First-principles data

compound; space group; functional; remark; result
YPdGe2; Immm; r2SCAN; -; total spin moment 0.00 μB per formula unit
KFeGeO4; P31c; PBE+U; -; total spin moment 0.00 μB/formula unit
Sc3Ni4As4; Immm; r2SCAN; -; magnetic moment 0.00 μB/formula unit
HgPo; F-43m; r2SCAN+rVV10; -; magnetic moment per formula unit 0.00 μB
V2O2Se; I41md; PBEsol; another spin order may be lower; magnetic moment 2.38 μB/formula unit
ytterbium telluride (YbTe); F-43m; PBE; -; total spin moment 0.00 μB/formula unit
Mg2HgCdS4; Pc; r2SCAN+rVV10; -; magnetic moment 0.00 μB per formula unit
CsSbO2; C2/c; r2SCAN+rVV10; -; total spin moment 0.00 μB/formula unit
Mo2Mn3Si; P63/mmc; r2SCAN; -; total magnetic moment per formula unit 0.00 μB
ZrNbBi; I4/mmm; r2SCAN+rVV10; -; total magnetic moment 0.00 μB/formula unit
FeSn3Te; Pm-3m; r2SCAN+rVV10; -; total spin moment 0.00 μB per formula unit
alpha-quartz-type GaAsO4; P3121; r2SCAN; -; total magnetic moment 0.00 μB/formula unit